Calculated properties

A missing Ho atom (VHo) in zircon-type HoAsO₄ was studied in r2SCAN with HSE06 band edges (remark: further charges may be stable), where its number of unpaired spins in the +1 charge state (4f electrons not counted) equals 0.00, its number of unpaired spins in the -1 charge state (4f electrons not counted) equals 0.00, its number of unpaired spins in the -2 charge state (4f electrons not counted) equals 1 and its number of unpaired spins in the -3 charge state (4f electrons not counted) equals 0.00.

ordered Sr₀.₂₅Ca₀.₇₅Te (Pm3̄m) (gap: HSE06, wavelength: 248, period: 100, width: 30, height: 150) was studied in an index that was given by hand (remark: a lower bound, with an index that was given by hand), where its extinction ratio of the wire-grid polariser at a wavelength of 248 nm equals 66.1 dB.

tetragonal TeO₂(110) on a cubic SnTe(111) substrate was studied in r2SCAN+rVV10, where its ideal work of separation (W_sep) equals 0.752 J m-2, its shortest distance across the interface equals 2.05 Å and its interfacial dipole equals -0.767 eV.

Within r2SCAN+rVV10, PrBi (P4/mmm) is found to have a ρλ product along the least favorable axis of 50.0 ×10⁻¹⁶ Ω m².

Cu₂HfTe₂Se (C2/m) was studied in r2SCAN, where its elastic modulus c46 equals 1.2 GPa.

Within PBEsol, orthorhombic PdSi ((001)-plane biaxial strain: -2%) (remark: without LO-TO splitting) is found to have a highest phonon wavenumber at q = 0 (without LO–TO splitting) of 395 1/cm.

Lu₂IrIn(311) surface (Fm3̄m) was studied in r2SCAN, where its surface energy γ equals 1.17 J m-2.

Within r2SCAN, BaNbSbO₆ (Cm) is found to have a minimum optical phonon frequency ω_min at the Γ point (imaginary modes negative) of 83.47 1/cm, an average ε∞ of 3.686 and a mean long-wavelength refractive index of 1.920.

Within PBE0, a N substitutional on O complexed with a Zr substitutional on Si (NO–ZrSi) in quartz (SiO₂) (P3₂21) is found to have a (2+/+) double donor level above the valence band of 1.94 eV, a (+/0) donor level above the valence band of 2.16 eV and a (0/-) acceptor level above the valence band of 3.97 eV.

Within rVV10, ZrTiPtS₆ (P3m1) is found to have a minimum optical phonon frequency ω_min at the Γ point (imaginary modes negative) of -40.06 1/cm.

Within r2SCAN+U, Ti₃O₅ (P2/c) is found to have an elastic modulus c46 of -1.1 GPa.

Within Boltzmann equation in PET-OMat, on a structure that the potential relaxed and DFT didn't, KFeO₂ (R3̄m) (temperature: 300) is found to have a relative coherence contribution to the lattice thermal conductivity at 300 K (BTE, machine-learned potential) of 3.79 %, a 4-phonon scattering normalised by total scattering for heat-transporting modes at 300 K (phonon Boltzmann equation, MLFF) of 6.4 %, a cutoff MFP giving half of the total lattice thermal conductivity at 300 K by the BTE with a machine-learned force field of 15.4 nm, a phonon thermal conductivity along a at 300 K from the BTE with MLIP force constants of 7.38 W/(m·K), a bb component of the lattice thermal conductivity tensor at 300 K (BTE with MLIP force constants) of 7.38 W/(m·K) and a c-axis lattice thermal conductivity at 300 K from the Boltzmann transport equation with a machine-learned potential of 6.00 W/(m·K).

amorphous Ge₁₆Sb₂₁Se₄₀S₂₃ (at.%) was studied in r2SCAN+rVV10 (remark: a learned potential made the glass), where its cv (harmonic, 500 K) equals 0.320 J/g·K and its cv (harmonic, 600 K) equals 0.322 J/g·K.

Within HSE06, a Cd substitutional on In complexed with a Zn substitutional on In (CdIn–ZnIn) in cubic InP (F4̄3m) (remark: Cd_In–Zn_In(-1) may not be converged) is found to have a pair binding energy for (Cd(In)-Zn(In))⁻ from Cd(In)⁻ + Zn(In)⁻ + h⁺ (isolated defects minus complex) of 0.03 eV.

Within r2SCAN, Mn₃Sb₂ (R3̄m) is found to have a mean Mn Bader volume of 13.5 Å³ and a mean Sb Bader volume of 28.5 Å³.

TiWC (P2₁/c) was studied in r2SCAN, where its imaginary part of the dielectric constant due to interband transitions at 3 eV equals 19 and its imaginary part of the dielectric constant due to interband transitions at 5 eV equals 14.

BiAsO4 (I41/a) was studied in PBEsol, where its minimum optical phonon frequency ω_min at the Γ point (imaginary modes negative) equals 81.14 1/cm.

ScZrPtCu (F4̄3m) was studied in r2SCAN (remark: metallic, and in good metals electrons carry most of the heat), where its K/μ equals 3.89, its longitudinal wave speed cL equals 4.45 km/s, its transverse sound velocity equals 1.95 km/s, its mean acoustic wave velocity equals 2.20 km/s, its ΘD equals 251 K and its minimum lattice thermal conductivity equals 0.68 W/(m·K).

Within r2SCAN, Y₄Pb₂C (I4/mmm) is found to have a ΔHf of -0.77 eV per atom.

Within r2SCAN, Ca2Ni4Ge3Si (P-4m2) is found to have a K0 of 109 GPa.

AgGaSiO₄ (I4̄) was studied in r2SCAN, where its E above hull equals 48 meV per atom, its cohesive energy Ec equals 5.17 eV per atom and its calculated density equals 4.58 g/cc.

A neutral Ga-on-Al antisite (site 2 of 2) in GaAl3As4 (I-42m) (32-atom cell) was studied in r2SCAN0, where its calculated energy of the lowest unoccupied state relative to the highest occupied state equals 2.873 eV.

Within HSE06, YScS₂Br₂ (Pmm2) is found to have a calculated direct band gap of 3.37 eV and a calculated band gap with SOC of 3.18 eV.

Within SevenNet-0 (machine-learned potential), VRu₂Si (Fm3̄m) (at 10 gigapascals) (remark: not the ground state) is found to have a minimum optical phonon frequency ω_min at the Γ point (imaginary modes negative) of 94.00 1/cm.